Simulation summary

UAs2 (uranium diarsenide) (P4/nmm, No. 129) by r²SCAN → magnetization M 0.0 μB per atom
LaCo4Ga8 (I4/mmm) by r²SCAN → magnetization M 0.4 μB per atom
hafnium niobium oxide HfNb2O7 (Pnma, No. 62) by r²SCAN+rVV10 → magnetization M 0.0 μB per atom
tetragonal Nb4N3 by GGA-PBEsol → magnetization M 0.0 μB per atom
Ca3ZrTi2(BO3)6 (P-3, No. 147) by r²SCAN → magnetization M 0.0 μB per atom
BaAg2VTeS2Se (P1, No. 1) by EV93 → magnetization M 0.1 μB per atom
pseudo-hollandite TlCr5Se8 by LAK → magnetization M 1.1 μB per atom
intermetallic Fe2Ni3Cu (P4/mmm, No. 123), under biaxial strain of -0.75% in the (110) plane by r²SCAN → magnetization M 1.2 μB per atom
intermetallic Ti2MnFe (Fm-3m, No. 225) by r²SCAN → magnetization M 0.5 μB per atom
intermetallic Pt10NiPd (Cm, No. 8) by HSE06 → magnetization M 0.5 μB per atom
intermetallic TcAl2 (I4/mmm, No. 139) by r²SCAN → magnetization M 0.3 μB per atom
hafnium niobium telluride HfNbTe4 (P-3m1, No. 164) by r²SCAN+rVV10 → magnetization M 0.1 μB per atom
ikunolite (Bi4S3) (R-3m, No. 166) by r²SCAN+rVV10 → magnetization M 0.0 μB per atom
intermetallic RhPtAl (Pnma, No. 62) by r²SCAN → magnetization M 0.1 μB per atom
CrOBr (chromium oxide bromide) (Pmmn, No. 59) by r²SCAN+U+rVV10 (remark: the magnetic order is undecided) → magnetization M 1.0 μB per atom
lutetium cobalt gallium oxide LuCoGaO4 (Cm, No. 8), at 6 GPa by r²SCAN+rVV10 → magnetization M 0.0 μB per atom
indium chromium molybdenum oxide In11CrMo12O48 (Cmmm, No. 65) by r²SCAN+U (remark: the magnetic order is undecided) → magnetization M 0.2 μB per atom
CuSbTe (P-3m1, No. 164) by r²SCAN → magnetization M 0.0 μB per atom
intermetallic Ba2PtNi (R3m, No. 160), (11-20) surface, t_film = 6.5 Å by LDA (remark: doubtful: the smearing may have much effect on the result) → magnetization M 0.0 μB per atom
intermetallic HfFeNi6 (P4/mmm, No. 123), +2% strain along [001], no Poisson relaxation by r²SCAN → magnetization M 0.7 μB per atom
scandium osmium carbide ScOs2C (Immm, No. 71) by rev-vdW-DF2 → magnetization M 0.0 μB per atom
LiVC2O6 (R-3, No. 148) by vdW-DF-C09 → magnetization M 0.2 μB per atom
rock-salt uranium monoantimonide, (001) surface, t_film = 15.2 Å by r²SCAN → magnetization M 1.5 μB per atom
lead bismuth titanium oxide Pb17BiTi6O36 (P1, No. 1) by r²SCAN+rVV10 → magnetization M 0.0 μB per atom